r²SCAN+rVV10 run on ZrSe3 (#11) finished: formation energy per atom = -1.24 eV/atom
r²SCAN shifted to the HSE06 gap run on Lu3RuO7 (#38) finished: refractive index n (λ → ∞) = 2.33, high-frequency dielectric constant = 5.43, n(589 nm) = 2.52, long-wavelength refractive-index anisotropy = 0.031, birefringence at 589 nm = 0.034, direct absorption edge (α = 1 μm⁻¹) = 2.50 eV
HSE06 hybrid DFT run on Ca4P2Se (#227) finished: theoretical energy band gap = 2.00 eV
r2SCAN meta-GGA run on ZnS (#216), Ti–vacancy pair moving on the Zn sublattice, zinc-blende, q = 0 finished: 3D migration barrier = 1.24 eV, energy at the top of the highest solute-atom jump = 0.99 eV
r2SCAN meta-GGA run on KNiF5 (P212121) finished: formation energy per atom = -2.20 eV/atom
r2SCAN meta-GGA run on EuZnAsF (#129) finished: 5d orbital population per Eu atom (occupied states) = 1.0, mean energy of the filled europium 5d states measured from the valence band edge = -5.37 eV, 4f orbital population per Eu atom (occupied states) = 6.9, mean energy of the filled europium 4f states measured from the valence band edge = -0.11 eV, 3d orbital population per Zn atom (occupied states) = 10, mean energy of the filled zinc 3d states measured from the valence band edge = -8.39 eV
rVV10 run on CoAg2NiAl4 (Pmmm) finished: formation energy per atom = -0.32 eV/atom
r²SCAN+rVV10 run on a-Hf0.5Al0.26Zr0.15La0.09O1.09N0.49 (remark: a learned potential made the glass) finished: electronic contribution to the dielectric constant = 5.00, ε(0) = 20.5
r²SCAN+rVV10 run on P6422 TaSi2(0001) on I4/mmm SnF4(001) finished: shortest distance across the interface = 1.64 Å, interface dipole Δ = -2.78 eV
r²SCAN+rVV10 run on cubic perovskite RbSrCl3 finished: V/N = 35.2 Å^3/atom
HSE06 hybrid DFT run on TiRu2Al3 (P4/mmm) finished: theoretical energy band gap = 0.00 eV
r2SCAN meta-GGA run on CaZn10Al2 (#69) finished: Fermi-level DOS projected onto Ca 3d orbitals (per eV per Ca atom) = 0.36, Fermi-level DOS projected onto Zn 3d orbitals (per eV per Zn atom) = 0.006, Fermi-level DOS projected onto Al 3p orbitals (per eV per Al atom) = 0.23